Computed values

Within r²SCAN, the lithium nickel iron oxide LiNi₂FeO₄ (P4/mmm) is found to have a total magnetic moment of 0.00 μB/formula unit. Within r²SCAN+rVV10, cubic perovskite cesium strontium bromide is found to have a total magnetic moment of 0.00 μB/formula unit. Within r²SCAN, the sodium scandium oxide NaScO₂ (I4₁/amd) is found to have a total magnetic moment of 0.00 μB/formula unit. K₃Ho(PO₄)₂ (P2₁/m) was studied in r²SCAN (remark: 4f moments left out), where its total magnetic moment equals 0.00 μB/formula unit. Within PBE+U, the magnesium manganese cobalt oxide Mg₆MnCoO₈ (P4/mmm) (remark: other calculations of this phase find no net moment) is found to have a total magnetic moment of 2.00 μB/formula unit. cubic germanium selenide was studied in GGA-PBEsol, where its total magnetic moment equals 0.00 μB/formula unit. intermetallic Ti₄ZnIn₃ (P4/mmm) was studied in r²SCAN, where its total magnetic moment equals 0.00 μB/formula unit. calcium disulfide (P6₃/mmc) was studied in HSE06+D3, where its total magnetic moment equals 0.00 μB/formula unit. intermetallic La₇Ir₅ (C2/m) was studied in r²SCAN, where its total magnetic moment equals 0.00 μB/formula unit. indium tellurate (P4₂/mnm) was studied in r²SCAN, where its total magnetic moment equals 0.00 μB/formula unit. Within r²SCAN+rVV10, zinc hexafluorotitanate (R3̄) is found to have a total magnetic moment of 0.00 μB/formula unit. Within r²SCAN, the barium titanium indium oxide BaTi₂InO₆ (Cm) (remark: another spin order may be lower) is found to have a total magnetic moment of 1.0 μB/formula unit. intermetallic TaNi₂Pd (P2₁/m) was studied in r²SCAN, where its total magnetic moment equals 0.00 μB/formula unit. CoMnSeO₆ (C2/c) was studied in r²SCAN+U, where its total magnetic moment equals 4.00 μB/formula unit. Within r²SCAN, monoclinic cerium tantalate (remark: the magnetic order is undecided) is found to have a total magnetic moment of 1.00 μB/formula unit. the yttrium iron boride YFeB₂ (Pnma) was studied in GGA-PBE (remark: other calculations of this phase find no net moment), where its total magnetic moment equals 1.01 μB/formula unit. Within r²SCAN+U, CuBe4O5 (P-4m2) is found to have a total magnetic moment of 0.00 μB/formula unit. Within DFT-LDA, Rb2MnF4 (Fmmm) is found to have a total magnetic moment of 0.00 μB/formula unit. Pb2NbTiO6 (P4/mmm) was studied in GGA-PBE, where its total magnetic moment equals 0.10 μB/formula unit. the nickel protactinium oxide NiPa₂O₆ (P4₂/mnm) was studied in r²SCAN+U, where its total magnetic moment equals 0.00 μB/formula unit. the rubidium molybdenum chloride RbMoCl₃ (C2/c) was studied in r²SCAN+U+rVV10, where its total magnetic moment equals 0.00 μB/formula unit. YMnCoGe2 (I-4m2) was studied in GAM (remark: other calculations of this phase find no net moment), where its total magnetic moment equals 4.57 μB/formula unit. AgCuCdSiS₄ (Pc) was studied in HSE06+D3, where its total magnetic moment equals 0.00 μB/formula unit. Li₂₄Hf₁₂AsN₂₃ (P31m) was studied in r²SCAN, where its total magnetic moment equals 0.00 μB/formula unit.